First-principles data

DFT (r2SCAN) run on Sc2CoSn6 (Cmmm) finished: electrons per atom (filled shells, Sn 5p) = 2.7, band centre from the Fermi level (filled shells, Sn 5p) = -3.22 eV
r2SCAN+rVV10 run on orthorhombic UEuTe4 (No. 44) finished: electrons per atom (filled shells, Eu 5d) = 1.7, electrons per atom (filled shells, Eu 4f) = 6.7, band centre from the Fermi level (filled shells, Eu 4f) = -0.31 eV, electrons per atom (filled shells, U 6d) = 2.6, electrons per atom (filled shells, U 5f) = 2.9, band centre from the Fermi level (filled shells, U 5f) = -0.80 eV
r2SCAN+rVV10 run on orthorhombic Bi2AlLiFr2 (No. 72) finished: electrons per atom (filled shells, Al 3p) = 1.9, electrons per atom (filled shells, Bi 6s) = 1.7, band centre from the valence band top (filled shells, Bi 6s) = -10.23 eV, electrons per atom (filled shells, Bi 6p) = 4.2, band centre from the valence band top (filled shells, Bi 6p) = -1.49 eV
DFT (r2SCAN) run on tetragonal In4LaCa5 (No. 123) finished: electrons per atom (filled shells, La 5d) = 2.5, band centre from the Fermi level (filled shells, La 5d) = -0.65 eV, electrons per atom (filled shells, La 4f) = 0.1, band centre from the Fermi level (filled shells, La 4f) = -0.40 eV, electrons per atom (filled shells, In 5s) = 1.6, band centre from the Fermi level (filled shells, In 5s) = -5.26 eV
DFT (r2SCAN) run on cubic Co3Mo3N (No. 227) finished: electrons per atom (filled shells, Mo 4d) = 5.1, band centre from the Fermi level (filled shells, Mo 4d) = -2.89 eV, electrons per atom (filled shells, Co 3d) = 7.7, band centre from the Fermi level (filled shells, Co 3d) = -2.88 eV, electrons per atom (filled shells, N 2p) = 4.0, band centre from the Fermi level (filled shells, N 2p) = -6.60 eV
r2SCAN+U run on triclinic SnMn4H2Si4B2O18 (No. 2) finished: electrons per atom (filled shells, Mn 3d) = 5.2, band centre from the valence band top (filled shells, Mn 3d) = -1.97 eV, electrons per atom (filled shells, Sn 5s) = 0.6, band centre from the valence band top (filled shells, Sn 5s) = -8.14 eV, electrons per atom (filled shells, Sn 5p) = 0.9, band centre from the valence band top (filled shells, Sn 5p) = -5.64 eV
DFT (r2SCAN) run on tetragonal AuPtMg2Sr (No. 107) finished: electrons per atom (filled shells, Pt 5d) = 9.5, band centre from the Fermi level (filled shells, Pt 5d) = -3.01 eV, electrons per atom (filled shells, Au 5d) = 9.8, band centre from the Fermi level (filled shells, Au 5d) = -5.03 eV
DFT (r2SCAN) run on monoclinic FeGeSe (No. 14) finished: electrons per atom (filled shells, Se 4p) = 4.3, band centre from the valence band top (filled shells, Se 4p) = -4.10 eV
DFT (r2SCAN) run on YPt6Zn (P4/mmm) finished: electrons per atom (filled shells, Y 4d) = 2.3, band centre from the Fermi level (filled shells, Y 4d) = -3.30 eV, electrons per atom (filled shells, Pt 5d) = 9.0, band centre from the Fermi level (filled shells, Pt 5d) = -3.18 eV, electrons per atom (filled shells, Zn 3d) = 10, band centre from the Fermi level (filled shells, Zn 3d) = -7.06 eV
r2SCAN+rVV10 run on monoclinic ZrSc2Rb2Te6 (No. 12) finished: electrons per atom (filled shells, Te 5p) = 4.7, band centre from the valence band top (filled shells, Te 5p) = -2.33 eV
DFT (r2SCAN) run on Sc2Mg3Al2 (Cmmm) finished: electrons per atom (filled shells, Sc 3d) = 2.1, band centre from the Fermi level (filled shells, Sc 3d) = -1.34 eV, electrons per atom (filled shells, Al 3p) = 2.6, band centre from the Fermi level (filled shells, Al 3p) = -2.75 eV
r2SCAN+rVV10 run on Cs2FeTe2 (Ibam) finished: electrons per atom (filled shells, Cs 5p) = 6.0, band centre from the valence band top (filled shells, Cs 5p) = -9.22 eV, electrons per atom (filled shells, Fe 3d) = 6.5, band centre from the valence band top (filled shells, Fe 3d) = -2.96 eV, electrons per atom (filled shells, Te 5s) = 1.8, band centre from the valence band top (filled shells, Te 5s) = -10.69 eV
DFT (r2SCAN) run on TaPt9Sn2 (P4/mmm) finished: electrons per atom (filled shells, Sn 5p) = 2.6, band centre from the Fermi level (filled shells, Sn 5p) = -5.64 eV
DFT (r2SCAN) run on rock salt copper monochloride finished: electrons per atom (filled shells, Cu 3d) = 9.9, band centre from the valence band top (filled shells, Cu 3d) = -1.21 eV, electrons per atom (filled shells, Cl 3p) = 5.6, band centre from the valence band top (filled shells, Cl 3p) = -5.52 eV
r2SCAN+rVV10 run on C26H12N4S2 (P-1) finished: electrons per atom (filled shells, C 2p) = 2.7, band centre from the valence band top (filled shells, C 2p) = -5.35 eV, electrons per atom (filled shells, H 1s) = 0.7, band centre from the valence band top (filled shells, H 1s) = -6.20 eV, electrons per atom (filled shells, N 2p) = 3.5, band centre from the valence band top (filled shells, N 2p) = -3.97 eV
DFT (r2SCAN) run on La10Ga3Ge3 (P-62m) finished: electrons per atom (filled shells, La 5d) = 2.0, band centre from the Fermi level (filled shells, La 5d) = -1.46 eV, electrons per atom (filled shells, La 4f) = 0.1, band centre from the Fermi level (filled shells, La 4f) = -0.95 eV, electrons per atom (filled shells, Ga 4s) = 1.2, band centre from the Fermi level (filled shells, Ga 4s) = -5.64 eV
r2SCAN+rVV10 run on triclinic C7H12Cl3NO4S (No. 2) finished: electrons per atom (filled shells, N 2p) = 3.9, band centre from the valence band top (filled shells, N 2p) = -8.22 eV, electrons per atom (filled shells, S 3p) = 4.0, band centre from the valence band top (filled shells, S 3p) = -2.08 eV, electrons per atom (filled shells, Cl 3p) = 5.0, band centre from the valence band top (filled shells, Cl 3p) = -3.81 eV
DFT (r2SCAN) run on hexagonal La3WO9B (No. 173) finished: electrons per atom (filled shells, B 2p) = 1.0, band centre from the valence band top (filled shells, B 2p) = -3.93 eV, electrons per atom (filled shells, O 2p) = 4.8, band centre from the valence band top (filled shells, O 2p) = -1.96 eV
DFT (r2SCAN) run on hexagonal Be4AgSbO7 (No. 186) finished: electrons per atom (filled shells, O 2p) = 5.0, band centre from the valence band top (filled shells, O 2p) = -3.50 eV
r2SCAN+U run on triclinic AgMnP2O8 (No. 2) finished: electrons per atom (filled shells, Ag 4d) = 9.5, band centre from the valence band top (filled shells, Ag 4d) = -2.61 eV, electrons per atom (filled shells, Mn 3d) = 4.7, band centre from the valence band top (filled shells, Mn 3d) = -4.33 eV, electrons per atom (filled shells, P 3p) = 1.0, band centre from the valence band top (filled shells, P 3p) = -5.22 eV
DFT (r2SCAN) run on rhombohedral IrV2N (No. 160) finished: electrons per atom (filled shells, V 3d) = 3.7, band centre from the Fermi level (filled shells, V 3d) = -2.94 eV, electrons per atom (filled shells, Ir 5d) = 7.9, band centre from the Fermi level (filled shells, Ir 5d) = -3.69 eV, electrons per atom (filled shells, N 2p) = 4.1, band centre from the Fermi level (filled shells, N 2p) = -6.81 eV
r2SCAN+rVV10 run on triclinic C22H22CoN4O6 (No. 2) finished: electrons per atom (filled shells, C 2p) = 2.6, band centre from the valence band top (filled shells, C 2p) = -5.80 eV, electrons per atom (filled shells, O 2p) = 4.8, band centre from the valence band top (filled shells, O 2p) = -4.78 eV
r2SCAN+U run on CuPdPuO6 (P-1) finished: electrons per atom (filled shells, Cu 3d) = 9.2, band centre from the valence band top (filled shells, Cu 3d) = -3.85 eV, electrons per atom (filled shells, Pd 4d) = 7.9, band centre from the valence band top (filled shells, Pd 4d) = -4.54 eV, electrons per atom (filled shells, Pu 6d) = 1.5, band centre from the valence band top (filled shells, Pu 6d) = -4.60 eV
r2SCAN+U+rVV10 run on KHgMnBr5 (C2/c) finished: electrons per atom (filled shells, K 3p) = 6.0, band centre from the valence band top (filled shells, K 3p) = -12.21 eV, electrons per atom (filled shells, Hg 5d) = 10, band centre from the valence band top (filled shells, Hg 5d) = -5.66 eV, electrons per atom (filled shells, Mn 3d) = 5.2, band centre from the valence band top (filled shells, Mn 3d) = -2.84 eV